Calculated properties

Within a learned potential, Ge₁₁Si₁₀Te₇₉ glass is found to have a mass per unit volume of 5.126 g/cm³, an atomic density (N) of 27.661 atoms/nm³ and a MCN of 2.561. Sr2MgCrN4 (space group Pmmn) was studied in DFT-r2SCAN (remark: elastically unstable), where its theoretical density equals 4.25 g/cm³. Ti₂PtBe₂ (space group P4/mbm) was studied in DFT-r2SCAN, where its theoretical density equals 8.11 g/cm³, its ΔE vs. competing phases equals -26 meV per atom, its cohesion energy equals 5.17 eV per atom and its DOS at EF equals 0.53 per eV per atom. Rb₂FeAl₃ (space group P4/nmm) was studied in DFT-r2SCAN, where its theoretical density equals 2.44 g/cm³, its ΔE vs. competing phases equals 184 meV per atom, its cohesion energy equals 2.79 eV per atom and its DOS at EF equals 0.50 per eV per atom. Within r²SCAN+rVV10, Ge₃₃Te₄₀Se₂₇ glass (remark: a learned potential made the glass) is found to have a mass per unit volume of 4.97 g/cm³. Within DFT-r2SCAN, AgCd₂AlS₄ (space group I4̄2m) is found to have a theoretical density of 4.35 g/cm³, a ΔE vs. competing phases of 0 meV per atom and a cohesion energy of 3.41 eV per atom. Ti₃Co₄Be₇Si (space group Fm3̄m) was studied in DFT-r2SCAN, where its theoretical density equals 5.00 g/cm³, its cohesion energy equals 4.67 eV per atom and its DOS at EF equals 0.363 per eV per atom. Within DFT-r2SCAN, Ga2ZrO5 (space group P2/c) is found to have a theoretical density of 6.15 g/cm³, a ΔE vs. competing phases of 47 meV per atom and a cohesion energy of 5.86 eV per atom. Within DFT-r2SCAN, Co₈₃Nb₆Ta₆Zr₅ glass (remark: a learned potential made the glass) is found to have a density (d) of 9.488 g/cm³ and a formation energy E_f of 0.045 eV per atom. Within DFT-r2SCAN, Er₂Os₂Al (space group Immm) is found to have a theoretical density of 12.36 g/cm³, a ΔE vs. competing phases of 10 meV per atom and a DOS at EF of 0.71 per eV per atom. BaAgCuTiSe₄ (space group I4̄) was studied in DFT-r2SCAN, where its theoretical density equals 5.35 g/cm³, its ΔE vs. competing phases equals 72 meV per atom and its cohesion energy equals 4.05 eV per atom. TiWO₅ (space group I4/m) was studied in r²SCAN+rVV10, where its theoretical density equals 5.73 g/cm³, its ΔE vs. competing phases equals 56 meV per atom and its cohesion energy equals 6.66 eV per atom. Co5Rh4 (space group I4/mmm) was studied in DFT-r2SCAN, where its theoretical density equals 10.42 g/cm³, its ΔE vs. competing phases equals 47 meV per atom, its cohesion energy equals 5.02 eV per atom and its DOS at EF equals 0.89 per eV per atom. Ge₂₈Se₅₅Te₁₇ glass was studied in r²SCAN+rVV10 (remark: a learned potential made the glass), where its density (d) equals 4.451 g/cm³, its E-modulus equals 16.155 GPa, its average coordination number Z equals 2.563, its average bond length equals 2.439 Å and its formation energy E_f equals -0.128 eV per atom. Within r²SCAN+rVV10, Ge₂₂As₁₁Si₇Se₆₀ glass (remark: a learned potential made the glass) is found to have a density (d) of 4.123 g/cm³, an E-modulus of 18.330 GPa, an average coordination number Z of 2.677, an average bond length of 2.381 Å and a formation energy E_f of -0.198 eV per atom. Within r²SCAN+U+rVV10, AgVNO₅ (space group C2/m) is found to have a theoretical density of 4.28 g/cm³ and a ΔE vs. competing phases of 46 meV per atom.